DFT results

[r2SCAN+rVV10] rhombohedral NpHIBr in R3m: electrons per atom (filled shells, Np 6d) = 2.0, electrons per atom (filled shells, Np 5f) = 4.2, band centre from the valence band top (filled shells, Np 5f) = -0.15 eV, electrons per atom (filled shells, H 1s) = 1.1, band centre from the valence band top (filled shells, H 1s) = -3.35 eV, electrons per atom (filled shells, I 5p) = 5.1
[r2SCAN+U] hexagonal Ba2CrNbO6 in P63/mmc: electrons per atom (filled shells, Ba 5p) = 5.9, band centre from the valence band top (filled shells, Ba 5p) = -11.24 eV, electrons per atom (filled shells, Cr 3d) = 4.1, band centre from the valence band top (filled shells, Cr 3d) = -2.05 eV, electrons per atom (filled shells, Nb 4d) = 2.6, band centre from the valence band top (filled shells, Nb 4d) = -4.54 eV
[r2SCAN+rVV10] Ba4SeS3 in P2/m: electrons per atom (filled shells, Ba 5p) = 6.0, band centre from the valence band top (filled shells, Ba 5p) = -12.21 eV, electrons per atom (filled shells, Se 4p) = 5.4, band centre from the valence band top (filled shells, Se 4p) = -1.14 eV, electrons per atom (filled shells, S 3p) = 5.5, band centre from the valence band top (filled shells, S 3p) = -1.30 eV
[r2SCAN+rVV10] monoclinic C10H10CoN12O2 in P21/c: electrons per atom (filled shells, N 2p) = 3.3, band centre from the valence band top (filled shells, N 2p) = -4.78 eV, electrons per atom (filled shells, H 1s) = 0.5, band centre from the valence band top (filled shells, H 1s) = -7.02 eV
[r²SCAN] monoclinic K3SbO4 in P2/c: electrons per atom (filled shells, K 3p) = 6.0, band centre from the valence band top (filled shells, K 3p) = -12.26 eV, electrons per atom (filled shells, Sb 5s) = 0.8, band centre from the valence band top (filled shells, Sb 5s) = -7.30 eV, electrons per atom (filled shells, Sb 5p) = 1.1, band centre from the valence band top (filled shells, Sb 5p) = -3.78 eV
[r²SCAN] monoclinic Hf2Ni2InSb in Pm: electrons per atom (filled shells, Hf 5d) = 3.1, band centre from the valence band top (filled shells, Hf 5d) = -2.32 eV, electrons per atom (filled shells, Ni 3d) = 8.8, band centre from the valence band top (filled shells, Ni 3d) = -2.31 eV, electrons per atom (filled shells, In 5s) = 1.1, band centre from the valence band top (filled shells, In 5s) = -6.03 eV
[r2SCAN+rVV10] trigonal ordered MnSe1.5S0.5 in P-3m1: electrons per atom (filled shells, Mn 3d) = 5.3, band centre from the Fermi level (filled shells, Mn 3d) = -3.70 eV, electrons per atom (filled shells, Se 4p) = 4.5, band centre from the Fermi level (filled shells, Se 4p) = -3.23 eV, electrons per atom (filled shells, S 3p) = 4.6, band centre from the Fermi level (filled shells, S 3p) = -3.56 eV
[r²SCAN] cubic Pr2O3 in Ia-3: electrons per atom (filled shells, Pr 5d) = 1.2, band centre from the valence band top (filled shells, Pr 5d) = -1.63 eV, electrons per atom (filled shells, O 2p) = 4.9, band centre from the valence band top (filled shells, O 2p) = -1.09 eV
[r²SCAN] rhombohedral Hf4NbC5 in R-3m: electrons per atom (filled shells, Hf 5d) = 2.8, electrons per atom (filled shells, Nb 4d) = 3.8, electrons per atom (filled shells, C 2p) = 3.3, band centre from the Fermi level (filled shells, C 2p) = -3.33 eV
[r²SCAN] monoclinic LaNb3O9 in C2/m: electrons per atom (filled shells, La 5d) = 1.0, band centre from the valence band top (filled shells, La 5d) = -2.81 eV, electrons per atom (filled shells, La 4f) = 0.2, band centre from the valence band top (filled shells, La 4f) = -1.66 eV, electrons per atom (filled shells, Nb 4d) = 2.4, band centre from the valence band top (filled shells, Nb 4d) = -3.87 eV
[r2SCAN+U+rVV10] monoclinic TlMgVCl6 in C2/c: electrons per atom (filled shells, Tl 6s) = 2.0, band centre from the valence band top (filled shells, Tl 6s) = -3.06 eV, electrons per atom (filled shells, Tl 6p) = 0.7, electrons per atom (filled shells, V 3d) = 3.4, band centre from the valence band top (filled shells, V 3d) = -1.89 eV, electrons per atom (filled shells, Cl 3p) = 5.5
[r²SCAN] monoclinic Sc6PTe3S2 in C2/m: electrons per atom (filled shells, Te 5p) = 4.7, band centre from the Fermi level (filled shells, Te 5p) = -3.90 eV, electrons per atom (filled shells, S 3p) = 4.8, band centre from the Fermi level (filled shells, S 3p) = -5.57 eV
[r²SCAN] tetragonal MgSnMoO6 in P42nm: electrons per atom (filled shells, O 2p) = 5.0, band centre from the valence band top (filled shells, O 2p) = -2.66 eV
[r²SCAN] orthorhombic Ca3Sn5 in Cmcm: electrons per atom (filled shells, Sn 5s) = 1.6, band centre from the Fermi level (filled shells, Sn 5s) = -7.10 eV, electrons per atom (filled shells, Sn 5p) = 3.1, band centre from the Fermi level (filled shells, Sn 5p) = -2.58 eV
[r2SCAN+rVV10] C9H14Br5Cu2N in P-1: electrons per atom (filled shells, C 2p) = 2.9, band centre from the valence band top (filled shells, C 2p) = -5.20 eV, electrons per atom (filled shells, Br 4p) = 5.5, band centre from the valence band top (filled shells, Br 4p) = -2.12 eV
[r2SCAN+U] Li4CuV5O15Cl in P4: electrons per atom (filled shells, Cl 3p) = 5.7, band centre from the valence band top (filled shells, Cl 3p) = -2.06 eV
[r²SCAN] YRh2Ga2 in P4/nmm: electrons per atom (filled shells, Ga 4p) = 2.1, band centre from the Fermi level (filled shells, Ga 4p) = -3.17 eV
[r2SCAN+U] monoclinic BaGaWO5 in C2/c: electrons per atom (filled shells, Ba 5p) = 5.9, band centre from the valence band top (filled shells, Ba 5p) = -12.07 eV, electrons per atom (filled shells, Ga 4s) = 0.5, band centre from the valence band top (filled shells, Ga 4s) = -7.74 eV, electrons per atom (filled shells, Ga 4p) = 0.7, band centre from the valence band top (filled shells, Ga 4p) = -5.39 eV
[r2SCAN+rVV10] monoclinic Hg7P4Br6 in P21/c: electrons per atom (filled shells, Hg 5d) = 9.9, band centre from the valence band top (filled shells, Hg 5d) = -6.12 eV, electrons per atom (filled shells, P 3p) = 3.8, electrons per atom (filled shells, Br 4p) = 5.7, band centre from the valence band top (filled shells, Br 4p) = -1.49 eV
[r²SCAN] tetragonal Y2CoAl4Si2 in I4/mmm: electrons per atom (filled shells, Y 4d) = 2.3, band centre from the Fermi level (filled shells, Y 4d) = -2.55 eV, electrons per atom (filled shells, Co 3d) = 8.1, band centre from the Fermi level (filled shells, Co 3d) = -1.94 eV, electrons per atom (filled shells, Al 3p) = 2.1, band centre from the Fermi level (filled shells, Al 3p) = -4.03 eV
[r2SCAN+rVV10] triclinic C16H12Br2N4Zn in P-1: electrons per atom (filled shells, H 1s) = 0.7, band centre from the valence band top (filled shells, H 1s) = -5.67 eV, electrons per atom (filled shells, Br 4p) = 5.7, band centre from the valence band top (filled shells, Br 4p) = -0.51 eV
[r²SCAN] tetragonal CrAu12Zn3 in P4/mmm: electrons per atom (filled shells, Cr 3d) = 5.0, band centre from the Fermi level (filled shells, Cr 3d) = -1.46 eV, electrons per atom (filled shells, Au 5d) = 9.8, band centre from the Fermi level (filled shells, Au 5d) = -4.75 eV, electrons per atom (filled shells, Zn 3d) = 10, band centre from the Fermi level (filled shells, Zn 3d) = -7.85 eV
[r²SCAN] orthorhombic Sc3Ir in Immm: electrons per atom (filled shells, Sc 3d) = 1.9, band centre from the Fermi level (filled shells, Sc 3d) = -1.58 eV, electrons per atom (filled shells, Ir 5d) = 8.1, band centre from the Fermi level (filled shells, Ir 5d) = -2.98 eV
[r²SCAN] tetragonal ScTi2SnC in P4/mmm: electrons per atom (filled shells, Sn 5p) = 3.3, band centre from the Fermi level (filled shells, Sn 5p) = -3.09 eV, electrons per atom (filled shells, C 2p) = 3.5, band centre from the Fermi level (filled shells, C 2p) = -3.55 eV